DFT results

According to r2SCAN+rVV10, F6InScSn [P3m1] has a hull distance of 104 meV per atom, an atomization energy per atom of 4.80 eV atom⁻¹, a mass per unit volume of 4.37 g cm⁻³ and an energy of formation including the spin-orbit interaction of -3.055 eV atom⁻¹.